DFT results

formula; symmetry; functional; remark; result
MgCdZnO3; P3m1, trigonal; r²SCAN; -; "conventional cell volume 158.6 Å³; number of formula units Z 2"
Y3Mg2In; P4/mmm, tetragonal; PET-OMAD-S (machine-learned potential); -; "volume of the conventional unit cell 156.9 Å³; number of atoms in the cell 6; volume per atom 26.14 Å³"
Cu2NbAs2; P-3m1, trigonal; MACE-MPA-0 (machine-learned potential); -; "cell volume V 82.02 Å³; number of formula units Z 1"
PbGe; F-43m, cubic; r²SCAN+rVV10; -; unit cell volume (8 atoms) 251.5 Å³
AgGaSO; C2; LDA; doubtful: a label or description may not fit the structure that was computed; unit cell volume (16 atoms) 262.1 Å³
MnFe3Co4; Im-3m, cubic; r²SCAN; -; "conventional cell volume 184.0 Å³; number of formula units Z 2; volume per atom 11.50 Å³"
KCaI3; R3c; r²SCAN+rVV10; -; "cell volume (hexagonal axes) 1284 Å³; number of atoms in the cell 30"
Mg2Zn4Se4STe; P1; HSE; -; "cell volume (12 atoms) 294.9 Å³; volume per atom 24.58 Å³"